Simulation summary

Q: What does r2SCAN meta-GGA give for the N–Ge complex (N_O–Ge_Ga) in β-gallium(III) oxide?
A: The minimum computed energy of the pair at 3.4 Å relative to the pair at its shortest separation (total charge 0) is 0.46 eV, the minimum computed energy of the pair at 3.57 Å relative to the pair at its shortest separation (total charge 0) is 0.49 eV, the minimum computed energy of the pair at 4.23 Å relative to the pair at its shortest separation (total charge 0) is 0.44 eV, the minimum computed energy of the pair at 4.34 Å relative to the pair at its shortest separation (total charge 0) is 0.41 eV and the minimum computed energy of the pair at 4.41 Å relative to the pair at its shortest separation (total charge 0) is 0.50 eV.

Task: estimate the r2SCAN meta-GGA result for ScTiPd6 intermetallic (Fm-3m).
Answer: formation energy from the elements -0.78 eV per atom

Q: What does HISS+SOC give for Co2RhAl3 intermetallic (Cmmm)?
A: The volume is 11.6 Å3/atom.

Q: What does r2SCAN+rVV10 give for the TiS2/monolayer WSi2N4 contact?
A: The unrelaxed interfacial cleavage energy is 0.306 J/m2, the height of the monolayer above the substrate surface is 3.312 Å, the contact work function is 5.910 eV and the shift of the vacuum level caused by the 2D overlayer is -0.713 eV.

Task: estimate the PET-OMat-S (machine-learned potential) result for Sr2Cu2PAs (P-6m2) (remark: without LO-TO splitting).
Answer: top zone-centre optical mode 217 1/cm

Task: estimate the TASK result for In3Ga2P3Sb2 (Imm2).
Answer: theoretical bandgap energy 0.60 eV

Task: estimate the r2SCAN meta-GGA result for SrCaCu2O4 (Amm2).
Answer: CBM effective mass 3.10 m_e

Task: estimate the r2SCAN+rVV10 result for Hf2Si(101) deposited on hexagonal MoS2(0001) (remark: this method failed a lab check: work of separation).
Answer: interface separation energy 1.14 J/m2